| Crystal | Space group | measured | Method | Result |
|---|---|---|---|---|
| PaON | F-43m | - | r²SCAN | D_calc 11.01 g/cm^3; cohesive energy per atom 7.68 eV per atom |
| BaAgCuTe2 | Pnma | - | r2SCAN+rVV10 | D_calc 6.83 g/cm^3; energy relative to competing phases 13 meV/atom; cohesive energy per atom 3.79 eV per atom |
| BaPb5 | P6/mmm | - | r2SCAN+rVV10 | D_calc 10.00 g/cm^3; energy relative to competing phases 7 meV/atom; cohesive energy per atom 3.28 eV per atom; N(EF) 0.43 per eV per atom |
| Sn2TeBr2 | P-3m1 | - | r2SCAN+rVV10 | D_calc 5.27 g/cm^3; cohesive energy per atom 3.04 eV per atom |
| PtTiO4 | Cmmm | - | r²SCAN | D_calc 7.96 g/cm^3; energy relative to competing phases 14 meV/atom; cohesive energy per atom 5.58 eV per atom |
| Rb3NaSe2 | Ibam | - | r2SCAN+rVV10 | D_calc 3.39 g/cm^3; energy relative to competing phases 41 meV/atom; cohesive energy per atom 2.75 eV per atom |
| Ba(BrO3)2·H2O | C2/c | density 3.95 g/cm³ | r²SCAN | D_calc 3.95 g/cm^3; energy relative to competing phases 98 meV/atom; cohesive energy per atom 3.26 eV per atom |
| EuZnAlO4 | R3m | - | r²SCAN | D_calc 5.97 g/cm^3; energy relative to competing phases 139 meV/atom; cohesive energy per atom 5.34 eV per atom |
| Cs2ZrAs2 | Ibam | - | r2SCAN+rVV10 | D_calc 4.26 g/cm^3; energy relative to competing phases -7 meV/atom; cohesive energy per atom 3.62 eV per atom |
| YScGe | Cmcm | - | r²SCAN | D_calc 4.86 g/cm^3; energy relative to competing phases 38 meV/atom; cohesive energy per atom 4.83 eV per atom; N(EF) 0.38 per eV per atom |
| Zr3N4 | R-3 | Zr3N4 (phase not stated): density 5.9 g/cm³ | GGA-PBE | D_calc 4.30 g/cm^3; energy relative to competing phases 228 meV/atom; cohesive energy per atom 6.98 eV per atom |
| LuMn6Ge4Si2 | P6/mmm | - | GGA-PBEsol | D_calc 8.16 g/cm^3; N(EF) 0.60 per eV per atom |
| ThPt2 | I4/mmm | - | r²SCAN | D_calc 16.36 g/cm^3; energy relative to competing phases -63 meV/atom; cohesive energy per atom 7.09 eV per atom; N(EF) 0.30 per eV per atom |
| CrTiO4 | Cmmm | - | r2SCAN+U | D_calc 4.51 g/cm^3; energy relative to competing phases 52 meV/atom; N(EF) 0.09 per eV per atom |
| Cs2Fe2V2O9 | P-3m1 | - | r2SCAN+U | D_calc 3.98 g/cm^3; energy relative to competing phases 89 meV/atom |
| KMnO4 | I41/a | KMnO4 (orthorhombic, Pnma): density 2703 kg/m³ (298 K) | r2SCAN+U | D_calc 2.77 g/cm^3 |